DFT results

Compound & Symmetry & Theory & Result \\
\hline
Al9 Hf1 Nb1 Ta1 & Fmm2 & r2SCAN+SOC & volume of the conventional unit cell (Z = 4) 772.9 Å³ \\
Ni2F5 & C2/c & DFT-PBE & volume of the conventional unit cell 327.6 Å³; number of formula units Z 4 \\
Cl4 In1 Na2 Tl1 & Imma & DFT-r2SCAN & volume of the conventional unit cell 867.4 Å³; number of formula units Z 4 \\
hexagonal close-packed Lu & - & DFT-r2SCAN & volume of the conventional unit cell (2 atoms) 58.29 Å³; volume per atom 29.14 Å³ \\
As1 Li12 Sb3 & Pm-3m & DFT-r2SCAN & volume of the conventional unit cell 265.4 Å³; number of formula units Z 1 \\
C4 Si3 Sn3 & Imm2 & PET-OMAD-S (machine-learned potential) & volume of the conventional unit cell 307.1 Å³; number of formula units Z 2 \\
Pt1 Ti1 & R-3m & EAM (force field) & volume of the conventional unit cell (hexagonal axes, 6 atoms) 96.06 Å³; volume per atom 16.01 Å³ \\
AgCuS & Cmcm & DFT-PBEsol & volume of the conventional unit cell (12 atoms) 210.8 Å³ \\